Calculated properties

r²SCAN predicts that Cu9AuSn2 in P4/mmm has a unit cell volume (Z = 1) of 164.4 Å³. r²SCAN gives KNa13Ra7Ba14Hg7As14S14 in P3 a unit cell volume of 2276 Å³, a number of atoms in the cell of 70 and a volume per atom of 32.52 Å³. r2SCAN+rVV10 predicts that CaCuCl3 in C2/c, No. 15 has a unit cell volume (Z = 8) of 950.8 Å³ and a volume per atom of 23.77 Å³. GGA-PBE gives CuBiF4 in R-3m, No. 166 a unit cell volume (hexagonal axes) of 267.2 Å³ and a number of atoms in the cell of 18. PBEsol+D3(BJ) predicts that hawleyite (CdS) has a unit cell volume (8 atoms) of 190.1 Å³. r2SCAN+rVV10 gives LaTh2B2C3 in P2/m a unit cell volume of 132.2 Å³ and a number of atoms in the cell of 8. r2SCAN+rVV10 predicts that MgSbF5 in C2/c, No. 15 has a unit cell volume of 388.1 Å³, a number of atoms in the cell of 28 and a volume per atom of 13.86 Å³. MACE-MPA-0 (machine-learned potential) predicts that Ba2CuAuAs2 in C2/m has a unit cell volume of 647.7 Å³ and a number of formula units Z of 4. LDA gives SiGe3 in Cmcm, No. 63 a unit cell volume of 349.0 Å³ and a number of formula units Z of 4. r2SCANh predicts that LuY3W2O12 in P2/c has a unit cell volume of 440.3 Å³ and a number of atoms in the cell of 36. LDA gives La2LuYO6 in Pm, No. 6 a unit cell volume of 139.0 Å³, a number of formula units Z of 1 and a volume per atom of 13.90 Å³. LDA gives InAl2P3 in P3m1, No. 156 a unit cell volume (Z = 1) of 128.8 Å³. r²SCAN predicts that Y2C in P-3m1, No. 164 has a unit cell volume of 70.00 Å³ and a number of atoms in the cell of 3. r²SCAN gives Mg7FeO8 in P4/mmm, No. 123 a unit cell volume (Z = 1) of 149.3 Å³ and a volume per atom of 9.333 Å³. rVV10 predicts that MoI2 in Cmce, No. 64 has a unit cell volume of 2555 Å³, a number of formula units Z of 24 and a volume per atom of 35.49 Å³. r2SCAN+D3(BJ)-ATM gives Sc2MoO6 in P4_2/mnm, No. 136 a unit cell volume (18 atoms) of 209.2 Å³ and a volume per atom of 11.62 Å³.